First-principles data

We ran r²SCAN+U on double perovskite Ba₂CoWO₆ (at T = 600 K) and found that its phonon thermal conductivity is 3.0 W m-1 K-1, its monoisotopic lattice thermal conductivity is 3.0 W m-1 K-1, its polycrystalline lattice thermal conductivity (100 nm grain size) is 2.5 W m-1 K-1, its lattice thermal diffusivity is 1.0 mm²/s, its ρc_v is 2.91 MJ/(m³ K) and its heat-capacity-weighted anharmonic linewidth (% of frequency) is 3.9. When GdCu₂O₄ in C2/c (at T = 300 K) is calculated with DFT (r2SCAN), the phonon thermal conductivity is 14 W m-1 K-1, the monoisotopic lattice thermal conductivity is 14 W m-1 K-1, the polycrystalline lattice thermal conductivity (100 nm grain size) is 7.5 W m-1 K-1, the lattice thermal diffusivity is 4.9 mm²/s, the ρc_v is 2.93 MJ/(m³ K) and the heat-capacity-weighted anharmonic linewidth (% of frequency) is 0.97.